Simulation summary

With r²SCAN, we obtain for Mn2FeSn3 (Cmmm) a mean atomic volume of 19.4 A^3/atom.

With r²SCAN, we obtain for TaVC₂ (R-3m) a first moment of the normalized tantalum partial phonon density of states of 152 cm-1, a first moment of the normalized vanadium partial phonon density of states of 226 cm-1 and a first moment of the normalized carbon partial phonon density of states of 607 cm-1.

Calculations on cubic perovskite CsSnCl₃ with r²SCAN+rVV10 shifted to the HSE06 gap yield an α_dir(589 nm) of 8.4 per μm and a limiting efficiency of a 0.5-micrometre-thick solar cell based on the direct absorption spectrum of 32.0 %.

With HSE, we obtain for Ba(OH)₂·H₂O (Pmc2₁) a calculated E_g^dir of 6.13 eV and a bandgap calculated with spin–orbit coupling (SOC) of 6.13 eV.

With r²SCAN, we obtain for Zr₃Pd₃ZnIn₂ (Amm2) an unscreened Drude plasma energy of 2.71 eV, a lowest bare plasma energy over all polarisations of 1.16 eV, a first (lowest) plasmon energy of 12.95 eV, an absorptance averaged over the solar spectrum in the opaque limit of 44 %, a visible transmittance T_vis at a film thickness of 10 nm of 19 % and a hyperbolic spectral bandwidth Δ(ħω) of 0.17 eV.

With r²SCAN, we obtain for CePt₂Sn₂ (P4/nmm) a current spin polarisation P of -4 %.

Calculations on CuAuSe₄ (P2₁/m) with r²SCAN yield an effective mass of electrons of 0.35 m_e.

Calculations on Sr₂TeF₂ (I4/mmm) with PET-MAD-S 1.6 (machine-learned potential) yield a formation enthalpy of -3.40 eV atom⁻¹.

Calculations on ordered SrTa₀.₅Nb₀.₅O₃ (Fm-3m) with r²SCAN yield a lightness in the CIE L*a*b* color space of 53, an a* (CIELAB colour) of 45, a CIELAB b* of 37 and a CIE 1976 a,b chroma of 58.

With r²SCAN, we obtain for Hf6GaSb2 (P-62m) a formation enthalpy of -0.57 eV atom⁻¹.

Calculations on Zr₂CoIrSb₂ (Pm) with HSE yield a calculated E_g^dir of 1.56 eV, a bandgap calculated with spin–orbit coupling (SOC) of 1.28 eV and a calculated minimum vertical band gap in the presence of SOC of 1.44 eV.

Calculations on a film of monoclinic BiVO₄(010) on WO₃(001) with r²SCAN+rVV10 yield a work per unit area to separate the interface into two free surfaces of 0.70 J m⁻² and a minimum atom–atom distance between film and substrate of 2.17 angstrom.

With r²SCAN, we obtain for BaBS3 (P1) a Kurtz–Perry effective second-harmonic generation coefficient d_KP of 6.00 pm/V, a max. d_SHG (all polarizations parallel) of 11.5 pm/V and a Miller's rule coefficient Δ of 0.148 pm/V.

Calculations on C₁₂H₁₁BrN₂O₂ (P-1) with r²SCAN+rVV10 yield an electron effective mass m_n* (density of states) of 3.2 m_e, a conduction band effective density of states N_c at 300 K of 1.4e+20 cm^-3, an energy separation between the two lowest conduction bands of 0.23 eV, a hole effective mass of 4.9 m_e, a m_h* (DOS) of 7.6 m_e and a N_v at 300 K of 5.2e+20 cm^-3.

Calculations on Sc₃As₂Se (P-3m1) with r²SCAN yield a mean atomic volume of 20.6 A^3/atom.

Calculations on holes in Dy2NiAs2 (P63/mmc) with HSE yield a 600 K Seebeck coefficient when doped to 1e+18 carriers per cubic centimeter of -20 μV/K, a 600 K Seebeck coefficient when doped to 1e+19 carriers per cubic centimeter of -20 μV/K, a 600 K Seebeck coefficient when doped to 1e+20 carriers per cubic centimeter of -18 μV/K and a 600 K Seebeck coefficient when doped to 1e+21 carriers per cubic centimeter of 2 μV/K.

Calculations on Sc_Zr-N_O in monoclinic ZrO₂ (P2₁/c) with PBE0 (remark: N_O–Sc_Zr(+4) may not be converged; the host may rearrange around N_O–Sc_Zr(+3)) yield a (+3/+4) defect level above the top of the valence band of 1.57 eV.

Calculations on Co₂Sb₂O₅ (P2₁/c) with r²SCAN+U+rVV10 yield a mean atomic volume of 13.3 A^3/atom.

Calculations on LaIrCu (Imma) with r²SCAN yield a mean atomic volume of 18.3 A^3/atom.

Calculations on AlSiS (R-3m) (at 1 gigapascals) with r²SCAN+D3(BJ) yield a frequency of the lowest Γ-point optical mode (negative values denote imaginary frequencies) of 80.50 cm-1, a lattice thermal conductivity at 300 K, averaged over x, y and z of 29.61 W m-1 K-1, an in-plane (⊥ c) lattice thermal conductivity at 300 K of 41.63 W m-1 K-1, a lattice contribution to the c-axis thermal conductivity at 300 K of 5.570 W m-1 K-1 and a lattice thermal conductivity (κ_xx + κ_yy + κ_zz)/3 at 300 K with one isotope per element of 30.29 W m-1 K-1.

Calculations on Mg_Sc-F_O in cubic Sc₂O₃ (Ia-3) with PBE0 yield a binding energy of the complex (> 0 is attractive) for F_O⁺¹ + Mg_Sc⁰ ⇌ (F_O–Mg_Sc)⁺¹ of 0.26 eV and a binding energy of the complex (> 0 is attractive) for F_O⁺¹ + Mg_Sc⁻¹ ⇌ (F_O–Mg_Sc)⁰ of 0.52 eV.

With r²SCAN, we obtain for YNbPt₆ (P4/mmm) a formation enthalpy of -0.89 eV atom⁻¹.

With GGA-PBEsol, we obtain for Rh4AgLi (Pmmm) (+2.4% shear strain between [010] and [001]) a frequency of the lowest Γ-point optical mode (negative values denote imaginary frequencies) of 76.96 cm-1.

Calculations on P₂Se₂O₉ (Cc) with r²SCAN yield a shortest P–O bond length of 1.50 angstrom and a shortest Se–O bond length of 1.78 angstrom.